cubic LaO$_2$ [#225] / PET-OMat-S (machine-learned potential) / ΔE relative to Immm: 179.8 meV atom⁻¹